Simulation summary

B2 ZrRu
functional: WC
unit cell volume (2 atoms): 33.97 Å³

Sr$_2$ZnN$_2$ (strontium zinc nitride) (I4/mmm)
functional: PET-MAD-S 1.6 (machine-learned potential)
unit-cell volume: 189.2 Å³
number of formula units Z: 2
volume per atom: 18.92 Å³